{"compound": "Cs3F5ORu", "space_group": "I4mm", "method": "DFT (r2SCAN)", "volume [Å3/atom]": 21.6}
{"compound": "NiV(BO3)2", "space_group": "P-1", "method": "r2SCAN+U", "hole mass mh at 13° off the b-axis [m₀]": 5.9, "hole mass mh at 3 degrees from [10−1] [m₀]": 13, "hole mass 26° off the bc-plane normal [m₀]": 28}
{"compound": "calcium tungsten nitride (Ca3WN3)", "space_group": "P63/m", "method": "DFT-LDA", "remark": "doubtful: it includes the strain energy of another functional's geometry", "enthalpy of formation [eV atom⁻¹]": -1.35}
{"compound": "Nb-Ga compound Nb5Ga13", "space_group": "Cmmm", "method": "DFT (r2SCAN)", "C11 [GPa]": 263, "C12 [GPa]": 60.0, "C13 [GPa]": 115, "C22 [GPa]": 231, "C23 [GPa]": 77.7, "C33 [GPa]": 248}